Calculated properties

PET-MAD-S 1.6 (machine-learned potential) run on Al2HfSi (space group Cmcm) finished: unit cell volume (16 atoms) = 261.9 Å³
r²SCAN run on Ta11CrGe24 (space group C222) finished: volume of the unit cell = 1148 Å³, number of atoms in the cell = 72, volume per atom = 15.95 Å³
PBEsol run on InAlZrC (space group P-6m2) finished: unit-cell volume = 131.4 Å³, number of atoms in the cell = 8
r²SCAN run on AlLiSe2 (space group P-4m2) finished: volume of the unit cell = 91.49 Å³, number of atoms in the cell = 4
r²SCAN run on MgYbS2 (space group R-3m) finished: unit cell volume (hexagonal axes) = 238.1 Å³, number of formula units Z = 3, volume per atom = 19.84 Å³
PBEsol run on Cu2SrSe2 (space group I4/mmm) finished: cell volume V = 194.5 Å³, number of atoms in the cell = 10
r²SCAN run on Sc2TlF7 (space group Cmmm) finished: cell volume V (Z = 2) = 286.8 Å³
r²SCAN run on RhLi2As (space group P4/nmm) finished: volume of the unit cell (Z = 2) = 107.4 Å³
SevenNet-0 (machine-learned potential) run on TiMg2GeO6 (space group R3) finished: volume of the unit cell (hexagonal axes) = 308.1 Å³, number of formula units Z = 3
PBE run on Ti2LaKO6 (space group P4/mmm) finished: unit-cell volume = 122.0 Å³, number of formula units Z = 1
r²SCAN run on GaBP2 (space group P3m1) finished: unit cell volume (Z = 1) = 63.98 Å³, volume per atom = 16.00 Å³
r²SCAN+rVV10 run on C4H6CdClN3O3S (space group P-1) finished: unit-cell volume = 400.5 Å³, number of atoms in the cell = 38
PBEsol run on alpha-Bi2O3 (space group P21/c) finished: unit cell volume = 325.4 Å³, number of formula units Z = 4
r²SCAN run on Pt3Ni (space group I4/mmm) finished: volume of the conventional unit cell (Z = 2) = 114.6 Å³
PBEsol run on A15 AuNb3 finished: volume of the unit cell (Z = 2) = 138.1 Å³, volume per atom = 17.26 Å³
PBEsol run on Li2BaGeSe2S2 (space group Fmm2) finished: unit-cell volume = 745.7 Å³, number of formula units Z = 4
r²SCAN run on GaIn3P4 (space group I-42m) finished: unit cell volume = 388.0 Å³, number of atoms in the cell = 16, volume per atom = 24.25 Å³
r²SCAN run on ScTb6S8 (space group Fm-3m) finished: unit cell volume (60 atoms) = 1334 Å³
r²SCAN run on ZnLuKSe3 (space group Cmcm) finished: unit-cell volume (Z = 4) = 643.7 Å³, volume per atom = 26.82 Å³
GAM run on Nb3TiB4 (space group Pmm2) finished: unit-cell volume (8 atoms) = 86.26 Å³, volume per atom = 10.78 Å³
HSE06 run on PdMoSe4 (space group P2_1/c) finished: cell volume V (12 atoms) = 230.4 Å³
PBEsol run on ZrNiCuAl (space group P-6m2) finished: cell volume = 117.1 Å³, number of formula units Z = 2
r²SCAN run on NaAg2AlF6 (space group R-3) finished: volume of the unit cell (hexagonal axes) = 371.1 Å³, number of atoms in the cell = 30
r²SCAN run on SrRuO4 (space group I41/amd) finished: conventional cell volume (Z = 4) = 398.4 Å³, volume per atom = 16.60 Å³
r²SCAN run on CsAuSb (space group Cmce) finished: cell volume V = 939.8 Å³, number of atoms in the cell = 24
PET-OMAD-S (machine-learned potential) run on NbTiC (space group P3m1) finished: unit cell volume (3 atoms) = 39.95 Å³
PET-OMAD-S+D3(BJ) (machine-learned potential) run on Mo4S7Se (space group Cm) finished: unit cell volume (24 atoms) = 398.0 Å³, volume per atom = 16.58 Å³
rev-vdW-DF2 run on Y3CSb (space group P4/mbm) finished: unit-cell volume (Z = 2) = 228.3 Å³
PET-OMat-S (machine-learned potential) run on ZnAu2GeSe4 (space group I-42m) finished: volume of the unit cell = 409.5 Å³, number of formula units Z = 2
PET-OMAD-S (machine-learned potential) run on Mg2ZnSnSe4 (space group I-42m) finished: volume of the unit cell (Z = 2) = 438.6 Å³
rev-vdW-DF2 run on PbSnBa2O6 (space group Fm-3m) finished: cell volume = 609.5 Å³, number of atoms in the cell = 40
PBEsol run on Al4CdMgO8 (space group F-43m) finished: unit-cell volume (56 atoms) = 563.8 Å³, volume per atom = 10.07 Å³